When Mn5K2Cl12 [No. 2] is calculated with r2SCAN+U+rVV10, the volume of the unit cell is 511.9 Å³ and the number of atoms in the cell is 19.